* hexagonal diamond elemental silicon: DFT-PBEsol conventional cell volume (4 atoms) 80.02 Å³, volume per atom 20.01 Å³
* Sn2Zr2SSe7 (P3m1, #156): rev-vdW-DF2 conventional cell volume 305.2 Å³, number of formula units Z 1, volume per atom 25.43 Å³
* Ba2YTaO6 (barium yttrium tantalate) (R-3, #148): hybrid DFT (HSE06) conventional cell volume (hexagonal axes, 30 atoms) 450.0 Å³
* Ni4B3 (C222_1, #20): DFT (r2SCAN) conventional cell volume 234.1 Å³, number of formula units Z 4